Simulation summary

Formula	Space group	Theory	Result
Zn3InAlO6	R3m	PBEsol	unit cell volume (hexagonal axes) 393.0 Å³; number of atoms in the cell 33
orthorhombic lanthanum palladium germanide (La₃Pd₂Ge₂)	Immm, no. 71	HSE06	conventional cell volume 357.2 Å³; number of formula units Z 2
zinc-blende titanium nitride	-	PBEsol	unit cell volume 94.39 Å³; number of formula units Z 4; volume per atom 11.80 Å³
Ni2PtCo	P4/mmm	EAM (force field)	cell volume 46.33 Å³; number of atoms in the cell 4
Na3NiPd2O6	C2/m	r2SCAN+U	volume of the conventional unit cell (24 atoms) 260.6 Å³; volume per atom 10.86 Å³
Co2HfSi2	I4/mmm	HISS	unit cell volume 127.8 Å³; number of atoms in the cell 10
pyrite-type magnesium peroxide	-	r²SCAN	unit-cell volume (Z = 4) 112.4 Å³; volume per atom 9.367 Å³
monoclinic La-Ru-Ga compound La₂Ru₂Ga	C2/c, no. 15	HSE06	volume of the conventional unit cell (20 atoms) 438.9 Å³